formula; symmetry; functional; remark; magnetic moment per formula unit [μB]
Li2NiO3; C2/m; r2SCAN+U; -; 0.00
K3AlO3; C2/m; r2SCAN; -; 0.00
Gd4Ni6Al23; C2/m, monoclinic; r2SCAN; -; 0.00
MnPtPd2; P4/mmm, tetragonal; r2SCAN; other calculations of this phase find no net moment; 4.91
YTiTaO6; P21/c; r2SCANh; -; 0.00
AcSbTe3Se; P4/nmm; r2SCAN+rVV10; -; 0.00
Ta5Si3B; P63/mcm; PBE; -; 0.00
La2FeIn; P4/mmm, tetragonal; PBEsol+SOC; another spin order may be lower; 0.95
NbTaCo2; P4/mmm, tetragonal; PBE; another spin order may be lower; 3.47
LaZnGe; P6_3/mmc, hexagonal; r2SCAN; -; 0.00
BaMg5Ga3; Cmcm; r2SCAN; -; 0.00
NbCoB2; Pnma; r2SCAN; -; 0.00